{"formula": "ZnPtPdMg", "sg": "F4̄3m", "xc": "r²SCAN", "conventional cell volume (Z = 4) [Å³]": 234.9}
{"formula": "Lu₂Ba₃Se₆", "sg": "I4/mmm", "xc": "vdW-DF2", "conventional cell volume (22 atoms) [Å³]": 774.4}
{"formula": "LuFrS₂", "sg": "R3̄m", "xc": "HSE", "conventional cell volume (hexagonal axes) [Å³]": 345.1, "number of atoms in the cell": 12, "volume per atom [Å³]": 28.76}
{"formula": "Hg₃NBr₃", "sg": "Pm", "xc": "HISS+SOC", "conventional cell volume (Z = 1) [Å³]": 189.6, "volume per atom [Å³]": 27.08}
{"formula": "Pt₂Nb", "sg": "Immm", "xc": "GGA-PBEsol", "conventional cell volume (Z = 2) [Å³]": 93.25}
{"formula": "Ba3As2P4N8O6", "sg": "P-1", "xc": "rev-vdW-DF2", "conventional cell volume [Å³]": 322.2, "number of atoms in the cell": 23, "volume per atom [Å³]": 14.01}
{"formula": "Sc₃CdN", "sg": "Pm3̄m", "xc": "DFT-LDA", "conventional cell volume (Z = 1) [Å³]": 83.38, "volume per atom [Å³]": 16.68}
{"formula": "Mo₃RbSe₃", "sg": "P6₃/m", "xc": "GGA-PBEsol", "conventional cell volume (14 atoms) [Å³]": 332.5, "volume per atom [Å³]": 23.75}
{"formula": "Hf₃SiB₄", "sg": "Pmmm", "xc": "r²SCAN", "conventional cell volume (Z = 1) [Å³]": 92.80}
{"formula": "Rh₂CoY₂Ge", "sg": "C2/m", "xc": "PET-OMat-S (machine-learned potential)", "conventional cell volume [Å³]": 207.1, "number of atoms in the cell": 12, "volume per atom [Å³]": 17.26}
{"formula": "Ti₂ZrHfN₄", "sg": "Cmme", "xc": "MACE-MPA-0 (machine-learned potential)", "conventional cell volume [Å³]": 347.8, "number of formula units Z": 4}
{"formula": "matlockite-type lead fluorobromide", "xc": "revPBE", "remark": "it relaxed far from the starting structure", "conventional cell volume [Å³]": 191.2, "number of atoms in the cell": 6}
{"formula": "SrPbCu2O4", "sg": "Imm2", "xc": "r²SCAN", "conventional cell volume [Å³]": 216.3, "number of atoms in the cell": 16}
{"formula": "Zn₆Ti₃Si₂Ge", "sg": "C2/m", "xc": "BEEF-vdW", "conventional cell volume [Å³]": 354.7, "number of formula units Z": 2}
{"formula": "CoSn", "sg": "P6/mmm", "xc": "r²SCAN", "conventional cell volume (Z = 3) [Å³]": 102.8}
{"formula": "Al6NP3Sb2", "sg": "P3m1", "xc": "MACE-MPA-0 (machine-learned potential)", "conventional cell volume (12 atoms) [Å³]": 258.8}
{"formula": "half-Heusler LuPtSb", "sg": "F-43m", "xc": "GGA-PBEsol", "conventional cell volume (12 atoms) [Å³]": 268.9}
{"formula": "Ti₂Sc₄MgCu₄S₁₂", "sg": "R3̄m", "xc": "r²SCAN", "conventional cell volume (hexagonal axes) [Å³]": 1265, "number of atoms in the cell": 69, "volume per atom [Å³]": 18.33}
{"formula": "ZnAu₂GeS₄", "sg": "I4̄2m", "xc": "HSE", "conventional cell volume (Z = 2) [Å³]": 341.6}
{"formula": "SnCuAg₂", "sg": "P2₁/m", "xc": "GGA-PBEsol", "conventional cell volume (Z = 2) [Å³]": 134.2}
{"formula": "V₄W₃TaGe₄", "sg": "I4mm", "xc": "GGA-PBEsol", "conventional cell volume (Z = 2) [Å³]": 346.6, "volume per atom [Å³]": 14.44}
{"formula": "15R-silicon carbide", "xc": "GFN1-xTB (tight binding)", "conventional cell volume (hexagonal axes, Z = 15) [Å³]": 338.7}
{"formula": "germanium monosulfide (GeS)", "sg": "Pmma", "xc": "r2SCAN+rVV10", "conventional cell volume (4 atoms) [Å³]": 105.1}
{"formula": "ferroelectric LiTaO3", "sg": "R3c", "xc": "r²SCAN", "conventional cell volume (hexagonal axes, 30 atoms) [Å³]": 315.4}
{"formula": "AuBa₂", "sg": "P3̄m1", "xc": "vdW-DF2", "conventional cell volume [Å³]": 158.9, "number of formula units Z": 1}
{"formula": "Au₈Ti", "sg": "I4/mmm", "xc": "MACE-MPA-0 (machine-learned potential)", "conventional cell volume (18 atoms) [Å³]": 321.4}
{"formula": "In₅Y₃", "sg": "Cmcm", "xc": "r²SCAN", "conventional cell volume [Å³]": 825.0, "number of formula units Z": 4, "volume per atom [Å³]": 25.78}
{"formula": "vanadium pentasulfide (V₂S₅)", "sg": "P2₁/m", "xc": "HSE06+D3(BJ)", "conventional cell volume (14 atoms) [Å³]": 267.8}
{"formula": "monoclinic RbCN", "sg": "Cc", "xc": "GGA-PBEsol", "conventional cell volume (Z = 4) [Å³]": 311.7}
{"formula": "NbWMo3", "sg": "Cmcm", "xc": "r²SCAN", "conventional cell volume (20 atoms) [Å³]": 321.9, "volume per atom [Å³]": 16.10}
{"formula": "NaCu3ZrSe2S2", "sg": "Cmm2", "xc": "GGA-PBEsol", "conventional cell volume [Å³]": 383.4, "number of formula units Z": 2}
{"formula": "anticotunnite lithium oxide", "xc": "GGA-PBEsol", "conventional cell volume (12 atoms) [Å³]": 91.43}